CrVS4 (P-6m2) was studied in r2SCAN+rVV10, where its local magnetic moment on V equals 0.90 μB.
Within r2SCAN+rVV10, Bi2AlS4Cl (C2/m) is found to have a ⟨q_Bader⟩(Bi) of 1.42 e, a ⟨q_Bader⟩(Al) of 2.34 e, a ⟨q_Bader⟩(S) of -1.12 e and a ⟨q_Bader⟩(Cl) of -0.70 e.
Within PBEsol, the (11-20) face of silver indium ditelluride (AgInTe2) (P3m1) (slab thickness = 9.1 Å) is found to have a surface energy per unit area of 0.19 J/m^2.
Electrons in 1:2 ordered perovskite barium zinc tantalum oxide was studied in r2SCAN+SOC, where its maximum power factor per unit relaxation time (PF/τ) at 300 K equals 11 ×10¹⁰ W/(m K² s), its maximum power factor per unit relaxation time (PF/τ) at 600 K equals 30 ×10¹⁰ W/(m K² s) and its maximum power factor per unit relaxation time (PF/τ) at 900 K equals 47 ×10¹⁰ W/(m K² s).
face-centered cubic Al(100) on wurtzite-derived Mg2PN3(100) was studied in r2SCAN+rVV10 (remark: this method failed a lab check: work of separation), where its ideal work of separation equals 1.26 J/m^2.
Within rVV10, Sr8RuIr3 (Pm-3m) (uniaxial strain ε = +2% along [111]) is found to have a volume of 32.2 Å3/atom.
Within PBEsol, RbAg2AuS2 (C2/m) is found to have a lowest zone-center optical phonon frequency (negative if imaginary) of 49.28 cm⁻¹, a ⟨ε_∞⟩ of 5.664 and a static refractive index n(0) averaged over directions of 2.380.
Within r²SCAN, HfNi3Zn9 (C2/m) is found to have a spectral width of the hyperbolic regime of 0.00 eV and an average interband contribution to Im(ε) in the 800–2500 nm range of 56.
Li5OsO6 (C2/m) was studied in r2SCAN shifted to the HSE06 gap, where its direct optical absorption onset E_onset at 10 μm⁻¹ equals 1.47 eV and its ideal solar cell efficiency for a 0.5 μm thick absorber with direct absorption only equals 26.6 %.
Ti4Pt4Sn3Si (Amm2) was studied in rev-vdW-DF2 (remark: doubtful), where its electron effective mass m* equals 0.62 m_0.
SnSiO4 (Cmmm) was studied in PBEsol, where its ΔH_f equals -2.17 eV atom⁻¹.
Within HSE06, MoCo8 (I4/mmm) is found to have a calculated bandgap of 0.00 eV.